Calculated properties

Q: What does r2SCAN+rVV10 give for a neutral silver interstitial in Sc2FeAg in P4/mmm, tetragonal (32-atom host supercell, chemical potentials taken from the elemental phases)?
A: The defect formation energy is 2.78 eV.

Q: What does DFT-r2SCAN give for a neutral iron-on-cobalt antisite (next to 4 Fe, 5 Ni and 3 Pt) in Fe3Co2Pt3Ni4 in Pm, monoclinic (24-atom host supercell, chemical potentials taken from the elemental phases) (remark: doubtful: it includes the strain energy of another functional's geometry)?
A: The defect formation energy is 0.03 eV.